- Mn5Al6 (Immm): PBEsol cell volume V 293.5 Å³, number of atoms in the cell 22, volume per atom 13.34 Å³
- YSO (Cmce): PBEsol conventional cell volume (Z = 8) 386.8 Å³, volume per atom 16.12 Å³
- manganese bismuth telluride (R-3m): HSE06+D3 (remark: D3 may have made this false) cell volume (hexagonal axes) 626.6 Å³, number of formula units Z 3, volume per atom 29.84 Å³
- CaSc17B36 (R-3m): r²SCAN unit cell volume (hexagonal axes, Z = 3) 1646 Å³, volume per atom 10.16 Å³